compound  symmetry  method  Vzz at the Zn nucleus [×10²¹ V/m²]  asymmetry parameter of the electric field gradient at Zn  absolute value of the nuclear quadrupole coupling constant of zinc [MHz]  highest ν_NQR(Zn) [MHz]  Vzz at the O nucleus [×10²¹ V/m²]  asymmetry parameter of the electric field gradient at O
tetragonal GdYZn2As2O2  P4mm  r2SCAN  -0.84  0.31  2.49  0.733  0.50  0.46